Q: What does r²SCAN+U give for monoclinic Cu16ScIn7O32 (C2)?
A: The unit cell volume (112 atoms) is 1150 Å³.

Q: What does LDA give for tetragonal CaMg2NBi (P4/mmm)?
A: The cell volume V (5 atoms) is 91.17 Å³ and the volume per atom is 18.23 Å³.

Task: estimate the r²SCAN+rVV10 result for rhombohedral TaMn3S8 (R-3m).
Answer: unit cell volume (hexagonal axes, 36 atoms) 692.2 Å³

Q: What does r²SCAN+D4 give for orthorhombic AgAlSeS (I212121)?
A: The unit cell volume is 360.5 Å³ and the number of formula units Z is 4.

Q: What does r²SCAN give for tetragonal HoNiZnSi2 (I-4m2)?
A: The cell volume is 154.7 Å³ and the number of atoms in the cell is 10.

Task: estimate the r²SCAN result for orthorhombic NiIrO4 (Cmmm).
Answer: unit cell volume 121.8 Å³, number of formula units Z 2 and volume per atom 10.15 Å³

Q: What does PET-OMat-S (machine-learned potential) give for orthorhombic Ni2Ag3Cu2Ga (Pmmm)?
A: The unit cell volume (Z = 1) is 112.5 Å³.

Task: estimate the PBEsol result for BiGaSe3 (P21/m).
Answer: cell volume V (10 atoms) 299.9 Å³